Simulation summary

Eu3O4Br (Cmcm)
functional: r2SCAN
other spins edge below the valence band top: 0.99 eV
other spins edge above the conduction band bottom: 3.76 eV